Computed values

According to EAM (force field), Al4Ni3Co [P4/mmm] has a unit cell volume of 106.0 Å³ and a number of atoms in the cell of 8.
According to r2SCAN, Al4FeCa [Pmma] has a unit cell volume of 213.4 Å³ and a number of atoms in the cell of 12.
At the PBEsol level, SnAu2Sb [R3m] shows a unit cell volume (hexagonal axes) of 277.1 Å³ and a number of formula units Z of 3.
According to r2SCAN, NbO2 [Pa-3] has a unit cell volume of 129.0 Å³ and a number of atoms in the cell of 12.
According to GFN1-xTB (tight binding), WTi5C3 [Cm] has a unit cell volume of 220.6 Å³, a number of formula units Z of 2 and a volume per atom of 12.26 Å³.
At the SCAN level, Pb2SeS [P4/mmm] shows a unit cell volume of 111.5 Å³ and a number of formula units Z of 1.
At the r2SCAN+rVV10 level, Al2MgSe4 [I-4] shows a unit cell volume of 351.7 Å³, a number of atoms in the cell of 14 and a volume per atom of 25.12 Å³.
According to AM05, BaAg2O2 [I41/amd] has a unit cell volume of 365.0 Å³ and a number of formula units Z of 4.
According to PET-OMAD-S (machine-learned potential), Au3Li [P4/mmm] has a unit cell volume (4 atoms) of 63.35 Å³ and a volume per atom of 15.84 Å³.
At the r2SCAN level, Pd2ThLaP2 [P-3m1] shows a unit cell volume of 125.0 Å³ and a number of atoms in the cell of 6.
According to r2SCAN, Ba3As2O6 [P-1] has a unit cell volume (Z = 3) of 623.4 Å³.
At the PBEsol level, NiRuMo2 [Pmm2] shows a unit cell volume (Z = 1) of 54.38 Å³ and a volume per atom of 13.60 Å³.
At the PBEsol level, Co4Zr4Ge7 [I4/mmm] shows a unit cell volume of 888.0 Å³ and a number of formula units Z of 4.
According to MS-B86bl, K2H2SSe [P-1] has a unit cell volume of 331.1 Å³, a number of atoms in the cell of 12 and a volume per atom of 27.59 Å³.
At the BEEF-vdW level, MnCd4Se2Te3 [Imm2] (remark: not the ground state) shows a unit cell volume (20 atoms) of 672.9 Å³ and a volume per atom of 33.64 Å³.
At the r2SCAN level, Ca2Sr2BaSi2N6 [C2/c] shows a unit cell volume of 838.8 Å³ and a number of formula units Z of 4.
According to vdW-DF-cx, Fe3Ge [Pm-3m] has a unit cell volume of 46.33 Å³ and a number of formula units Z of 1.
At the PBE level, ZnAgPt2 [P4/mmm] shows a unit cell volume of 62.34 Å³, a number of atoms in the cell of 4 and a volume per atom of 15.59 Å³.
According to r2SCAN, CuTlPS3 [P2_1/c] has a unit cell volume of 550.3 Å³, a number of formula units Z of 4 and a volume per atom of 22.93 Å³.
According to r2SCAN+rVV10, PtVSe2Te2 [P-3m1] has a unit cell volume (Z = 1) of 140.2 Å³.
According to WC, Sr2NBr (strontium nitride bromide) [R-3m] has a unit cell volume (hexagonal axes) of 286.4 Å³, a number of atoms in the cell of 12 and a volume per atom of 23.87 Å³.
According to PET-OMat-S (machine-learned potential), TaNi3 [Pmmn] has a unit cell volume of 98.27 Å³ and a number of formula units Z of 2.
According to r2SCAN, zinc blende SnSi has a unit cell volume of 217.8 Å³ and a number of atoms in the cell of 8.
At the SevenNet-l3i5 (machine-learned potential) level, Ti2Ru3Al [P4/mmm] shows a unit cell volume of 85.95 Å³ and a number of formula units Z of 1.
At the LDA level, NaHTe [P2_1/m] shows a unit cell volume of 129.8 Å³ and a number of atoms in the cell of 6.
At the PBEsol level, CuPt6Co5 [Cmmm] shows a unit cell volume (24 atoms) of 312.5 Å³.
At the PBE level, Ga5P4As [Imm2] shows a unit cell volume (20 atoms) of 427.9 Å³.
At the r2SCAN+rVV10 level, Sr2ZrN2 [P-3m1] shows a unit cell volume (5 atoms) of 97.40 Å³ and a volume per atom of 19.48 Å³.
According to r2SCAN, Al3Ga3N5Sb [Pmm2] has a unit cell volume (12 atoms) of 169.2 Å³.
According to PBEsol, Ni6Pt3PdCo6 [Fmm2] has a unit cell volume (64 atoms) of 746.7 Å³.
At the r2SCAN level, ScTi2Zn6 [P6/mmm] shows a unit cell volume (Z = 1) of 140.7 Å³.
At the MACE-MPA-0 (machine-learned potential) level, GaInPAs [R3m] shows a unit cell volume (hexagonal axes, 24 atoms) of 605.7 Å³.